Computed values

crystal & functional & remark & result \\
\hline
non-crystalline HfO1.19N0.54 & r2SCAN+rVV10 & a learned potential made the glass & harmonic phonon specific heat at 100 K 0.110 J/(g K); harmonic phonon specific heat at 150 K 0.160 J/(g K); harmonic phonon specific heat at 200 K 0.199 J/(g K); harmonic phonon specific heat at 250 K 0.229 J/(g K); harmonic phonon specific heat at 300 K 0.251 J/(g K); harmonic phonon specific heat at 400 K 0.280 J/(g K) \\
non-crystalline In2O3-Al2O3-SiO2 (16.5 mol% SiO2 and 11.9 mol% Al2O3, balance In2O3) & r2SCAN+rVV10 & a learned potential made the glass & harmonic phonon specific heat at 500 K 0.469 J/(g K); harmonic phonon specific heat at 600 K 0.485 J/(g K) \\
non-crystalline Ta2O5-Al2O3-Nb2O5 (31 mol% Al2O3 and 18 mol% Nb2O5, balance Ta2O5) & r2SCAN+rVV10 & a learned potential made the glass & harmonic phonon specific heat at 100 K 0.149 J/(g K); harmonic phonon specific heat at 150 K 0.225 J/(g K); harmonic phonon specific heat at 200 K 0.287 J/(g K); harmonic phonon specific heat at 250 K 0.335 J/(g K); harmonic phonon specific heat at 300 K 0.372 J/(g K); harmonic phonon specific heat at 400 K 0.422 J/(g K) \\
non-crystalline In2O3-HfO2 (43.8 mol% HfO2, balance In2O3) & r2SCAN+rVV10 & a learned potential made the glass & harmonic phonon specific heat at 100 K 0.148 J/(g K); harmonic phonon specific heat at 150 K 0.214 J/(g K); harmonic phonon specific heat at 200 K 0.264 J/(g K); harmonic phonon specific heat at 250 K 0.301 J/(g K); harmonic phonon specific heat at 300 K 0.327 J/(g K); harmonic phonon specific heat at 400 K 0.359 J/(g K) \\
melt-quenched amorphous Si$_{0.75}$Al$_{0.25}$O$_x$N$_y$ (N/(N+O) = 0.73) & r2SCAN+rVV10 & a learned potential made the glass & harmonic phonon specific heat at 500 K 0.969 J/(g K); harmonic phonon specific heat at 600 K 1.04 J/(g K) \\
non-crystalline Te42As40Se18 & r2SCAN+rVV10 & a learned potential made the glass & harmonic phonon specific heat at 100 K 0.194 J/(g K); harmonic phonon specific heat at 150 K 0.222 J/(g K); harmonic phonon specific heat at 200 K 0.235 J/(g K); harmonic phonon specific heat at 250 K 0.242 J/(g K); harmonic phonon specific heat at 300 K 0.246 J/(g K); harmonic phonon specific heat at 400 K 0.250 J/(g K) \\
non-crystalline Sb37Se32Ge31 & r2SCAN+rVV10 & a learned potential made the glass & harmonic phonon specific heat at 500 K 0.265 J/(g K); harmonic phonon specific heat at 600 K 0.266 J/(g K) \\
non-crystalline Y2O3-ZrO2-SiO2 (27.4 mol% ZrO2 and 11.3 mol% SiO2, balance Y2O3) & r2SCAN+rVV10 & a learned potential made the glass & harmonic phonon specific heat at 500 K 0.533 J/(g K); harmonic phonon specific heat at 600 K 0.549 J/(g K) \\
non-crystalline S54Sb46 & r2SCAN+rVV10 & a learned potential made the glass & harmonic phonon specific heat at 100 K 0.219 J/(g K); harmonic phonon specific heat at 150 K 0.268 J/(g K); harmonic phonon specific heat at 200 K 0.294 J/(g K); harmonic phonon specific heat at 250 K 0.309 J/(g K); harmonic phonon specific heat at 300 K 0.318 J/(g K); harmonic phonon specific heat at 400 K 0.327 J/(g K) \\
amorphous C90Si10 at 2.062 g/cm³ & r2SCAN+rVV10 & a learned potential made the glass & harmonic phonon specific heat at 100 K 0.166 J/(g K); harmonic phonon specific heat at 150 K 0.320 J/(g K); harmonic phonon specific heat at 200 K 0.480 J/(g K); harmonic phonon specific heat at 250 K 0.632 J/(g K); harmonic phonon specific heat at 300 K 0.772 J/(g K); harmonic phonon specific heat at 400 K 1.01 J/(g K) \\
non-crystalline Si0.95H0.05 (ρ = 2.243 g/cm³) & r2SCAN+rVV10 & a learned potential made the glass & harmonic phonon specific heat at 100 K 0.302 J/(g K); harmonic phonon specific heat at 150 K 0.471 J/(g K); harmonic phonon specific heat at 200 K 0.596 J/(g K); harmonic phonon specific heat at 250 K 0.682 J/(g K); harmonic phonon specific heat at 300 K 0.740 J/(g K); harmonic phonon specific heat at 400 K 0.809 J/(g K) \\
non-crystalline Te66Ga28Se6 & r2SCAN+rVV10 & a learned potential made the glass & harmonic phonon specific heat at 500 K 0.227 J/(g K); harmonic phonon specific heat at 600 K 0.228 J/(g K) \\
a-Fe36Co32Ta20W12 & r2SCAN & a learned potential made the glass & harmonic phonon specific heat at 100 K 0.156 J/(g K); harmonic phonon specific heat at 150 K 0.200 J/(g K); harmonic phonon specific heat at 200 K 0.222 J/(g K); harmonic phonon specific heat at 250 K 0.233 J/(g K); harmonic phonon specific heat at 300 K 0.240 J/(g K); harmonic phonon specific heat at 400 K 0.247 J/(g K) \\
non-crystalline Sn0.39Ga0.37In0.24O1.695 & r2SCAN+rVV10 & a learned potential made the glass & harmonic phonon specific heat at 100 K 0.170 J/(g K); harmonic phonon specific heat at 150 K 0.253 J/(g K); harmonic phonon specific heat at 200 K 0.317 J/(g K); harmonic phonon specific heat at 250 K 0.366 J/(g K); harmonic phonon specific heat at 300 K 0.402 J/(g K); harmonic phonon specific heat at 400 K 0.447 J/(g K) \\
amorphous Ta93Si7 oxide & r2SCAN+rVV10 & a learned potential made the glass & harmonic phonon specific heat at 500 K 0.359 J/(g K); harmonic phonon specific heat at 600 K 0.373 J/(g K) \\
amorphous Co63Zr14Ta12Fe11 & r2SCAN & a learned potential made the glass; some cells are partly ordered & harmonic phonon specific heat at 500 K 0.312 J/(g K); harmonic phonon specific heat at 600 K 0.315 J/(g K) \\